First-principles data

Task: estimate the r²SCAN result for Ba4CaZr5O15 (P4/m).
Answer: average QTAIM atomic volume of Ba 22.6 Å^3, average QTAIM atomic volume of Ca 14.1 Å^3, average QTAIM atomic volume of Zr 9.8 Å^3 and average QTAIM atomic volume of O 14.2 Å^3

Q: What does r²SCAN give for MoCr5Ge2 (P-4m2)?
A: The average QTAIM atomic volume of Mo is 14.8 Å^3, the average QTAIM atomic volume of Cr is 10.9 Å^3 and the average QTAIM atomic volume of Ge is 15.3 Å^3.

Q: What does r2SCAN+rVV10 give for RbNa2Tl3I6 (C2/m)?
A: The average QTAIM atomic volume of Rb is 28.5 Å^3, the average QTAIM atomic volume of Na is 10.8 Å^3, the average QTAIM atomic volume of Tl is 34.3 Å^3 and the average QTAIM atomic volume of I is 54.7 Å^3.

Q: What does r2SCAN+rVV10 give for Rb2HgTeO4 (I-4)?
A: The average QTAIM atomic volume of Rb is 29.0 Å^3, the average QTAIM atomic volume of Hg is 42.0 Å^3, the average QTAIM atomic volume of Te is 13.7 Å^3 and the average QTAIM atomic volume of O is 20.6 Å^3.

Task: estimate the r²SCAN result for Hf3Pt4Sb4 (I-42m).
Answer: average QTAIM atomic volume of Hf 14.2 Å^3, average QTAIM atomic volume of Pt 26.2 Å^3 and average QTAIM atomic volume of Sb 26.2 Å^3

Q: What does r2SCAN+U give for CaLaFeCrO6 (Pc)?
A: The average QTAIM atomic volume of Ca is 11.5 Å^3, the average QTAIM atomic volume of La is 16.9 Å^3, the average QTAIM atomic volume of Fe is 7.2 Å^3, the average QTAIM atomic volume of Cr is 6.7 Å^3 and the average QTAIM atomic volume of O is 11.9 Å^3.

Q: What does r²SCAN give for AuGaGe (P63mc)?
A: The average QTAIM atomic volume of Au is 25.7 Å^3, the average QTAIM atomic volume of Ga is 16.6 Å^3 and the average QTAIM atomic volume of Ge is 20.4 Å^3.

Task: estimate the r2SCAN+U result for BaMo3(BO3)4 (C2).
Answer: average QTAIM atomic volume of Ba 21.9 Å^3, average QTAIM atomic volume of Mo 12.1 Å^3, average QTAIM atomic volume of B 1.6 Å^3 and average QTAIM atomic volume of O 13.8 Å^3

Q: What does r²SCAN give for Ca5Zn2Al (I4/mcm)?
A: The average QTAIM atomic volume of Ca is 18.1 Å^3, the average QTAIM atomic volume of Zn is 40.6 Å^3 and the average QTAIM atomic volume of Al is 67.0 Å^3.

Q: What does r2SCAN+rVV10 give for SrPbHgCl6 (P-31c)?
A: The average QTAIM atomic volume of Sr is 18.9 Å^3, the average QTAIM atomic volume of Pb is 24.5 Å^3, the average QTAIM atomic volume of Hg is 19.7 Å^3 and the average QTAIM atomic volume of Cl is 33.4 Å^3.

Task: estimate the r2SCAN+rVV10 result for C2H5N2Cl (Cmc21).
Answer: average QTAIM atomic volume of C 8.7 Å^3, average QTAIM atomic volume of H 3.7 Å^3, average QTAIM atomic volume of N 16.7 Å^3 and average QTAIM atomic volume of Cl 34.5 Å^3

Task: estimate the r²SCAN result for GeAs (I4mm).
Answer: average QTAIM atomic volume of Ge 18.0 Å^3 and average QTAIM atomic volume of As 22.7 Å^3

Q: What does r2SCAN+U give for YTiO3 (Cc)?
A: The average QTAIM atomic volume of Y is 12.0 Å^3, the average QTAIM atomic volume of Ti is 9.6 Å^3 and the average QTAIM atomic volume of O is 14.1 Å^3.

Task: estimate the r²SCAN result for Fe2Ni (Immm).
Answer: average QTAIM atomic volume of Fe 11.2 Å^3 and average QTAIM atomic volume of Ni 12.2 Å^3

Q: What does r²SCAN give for La4IrPd (P21/m)?
A: The average QTAIM atomic volume of La is 27.8 Å^3, the average QTAIM atomic volume of Ir is 34.4 Å^3 and the average QTAIM atomic volume of Pd is 33.4 Å^3.

Q: What does r²SCAN give for SrHf(AsO4)2 (C2/m)?
A: The average QTAIM atomic volume of Sr is 18.2 Å^3, the average QTAIM atomic volume of Hf is 9.9 Å^3, the average QTAIM atomic volume of As is 7.8 Å^3 and the average QTAIM atomic volume of O is 16.5 Å^3.

Task: estimate the r2SCAN+rVV10 result for La8Ir3AuTe4 (R-3m).
Answer: average QTAIM atomic volume of La 23.1 Å^3, average QTAIM atomic volume of Ir 33.8 Å^3, average QTAIM atomic volume of Au 34.6 Å^3 and average QTAIM atomic volume of Te 41.8 Å^3

Task: estimate the r2SCAN+rVV10 result for BaCaN (R3m).
Answer: average QTAIM atomic volume of Ba 33.1 Å^3, average QTAIM atomic volume of Ca 31.2 Å^3 and average QTAIM atomic volume of N 21.4 Å^3

Q: What does r2SCAN+rVV10 give for RbYHgCl6 (P-31c)?
A: The average QTAIM atomic volume of Rb is 29.2 Å^3, the average QTAIM atomic volume of Y is 14.0 Å^3, the average QTAIM atomic volume of Hg is 19.8 Å^3 and the average QTAIM atomic volume of Cl is 35.0 Å^3.

Task: estimate the r2SCAN+rVV10 result for C32H34N4O2 (P-1).
Answer: average QTAIM atomic volume of C 10.3 Å^3, average QTAIM atomic volume of H 6.7 Å^3, average QTAIM atomic volume of O 17.6 Å^3 and average QTAIM atomic volume of N 11.6 Å^3

Q: What does r2SCAN+U+rVV10 give for RbKMn2Br6 (C2/c)?
A: The average QTAIM atomic volume of Rb is 29.2 Å^3, the average QTAIM atomic volume of K is 20.8 Å^3, the average QTAIM atomic volume of Mn is 15.3 Å^3 and the average QTAIM atomic volume of Br is 43.8 Å^3.

Task: estimate the r2SCAN+rVV10 result for CaAl2Te4 (Cccm).
Answer: average QTAIM atomic volume of Ca 16.1 Å^3, average QTAIM atomic volume of Al 8.0 Å^3 and average QTAIM atomic volume of Te 46.4 Å^3

Task: estimate the r²SCAN result for La2FeAgC (P4/mmm).
Answer: average QTAIM atomic volume of La 23.0 Å^3, average QTAIM atomic volume of Fe 18.6 Å^3, average QTAIM atomic volume of Ag 30.0 Å^3 and average QTAIM atomic volume of C 14.9 Å^3

Task: estimate the r²SCAN result for Ni3Bi2S2 (R-3m).
Answer: average QTAIM atomic volume of Ni 12.4 Å^3, average QTAIM atomic volume of Bi 24.2 Å^3 and average QTAIM atomic volume of S 20.2 Å^3